Simulation summary

the Sr-Zn-Ga-Sn compound SrZn2GaSn [I4mm] was studied in r²SCAN, where its reflectance at a wavelength of 450 nm equals 56 %, its reflectance at a wavelength of 550 nm equals 54 %, its reflectance at a wavelength of 633 nm equals 51 % and its reflectance at a wavelength of 650 nm equals 50 %. the Zr-Ti-Zn compound Zr2TiZn [P4/mmm] was studied in r²SCAN, where its elastic modulus c11 equals 143 GPa, its elastic modulus c12 equals 63.0 GPa, its elastic modulus c13 equals 78.7 GPa, its elastic modulus c33 equals 142 GPa, its elastic modulus c44 equals 67.9 GPa and its elastic modulus c66 equals 45.3 GPa. Within r²SCAN, Tl2AgF8 (thallium silver fluoride) [C2/m] is found to have a mean Bader atomic volume of thallium of 14.7 Å³, a mean Bader atomic volume of silver of 15.4 Å³ and a mean Bader atomic volume of fluorine of 14.5 Å³. A (10-10) slab of Mn2Ga2Ge (manganese gallium germanide) [P-3m1] (3.5 Å slab) was studied in PET-OMat-S (machine-learned potential), where its E_surf equals 1.37 J/m^2. Within r2SCAN+rVV10, ordered Hg0.6Cd0.4Te [C2] is found to have a mass density of 7.01 g/cm3, a ΔE vs. competing phases of 5 meV per atom and a cohesive energy of 2.04 eV/atom. Ti2SrAs2O [P4/mmm] was studied in r²SCAN, where its unsigned quadrupole coupling constant (QCC) of Ti equals 44.7 MHz, its highest NQR transition frequency for Ti equals 9.56 MHz, its electric field gradient (EFG) V_zz at arsenic nuclei equals -1.18 ×10²¹ V/m², its As-site field-gradient asymmetry parameter equals 0.00, its unsigned quadrupole coupling constant (QCC) of As equals 8.86 MHz and its highest NQR transition frequency for As equals 4.43 MHz. Within r²SCAN, the V-W-Al compound VW5Al2 [P-4m2] is found to have a reflectance at a wavelength of 450 nm of 55 %, a reflectance at a wavelength of 550 nm of 57 %, a reflectance at a wavelength of 633 nm of 56 % and a reflectance at a wavelength of 650 nm of 57 %. Within r2SCAN + spin-orbit coupling, conduction electrons in CaAl2Si2-type Mg2BaAs2 is found to have a largest ratio of power factor to scattering time at 300 K of 15 ×10¹⁰ W/(m K² s), a largest ratio of power factor to scattering time at 600 K of 40 ×10¹⁰ W/(m K² s) and a largest ratio of power factor to scattering time at 900 K of 67 ×10¹⁰ W/(m K² s).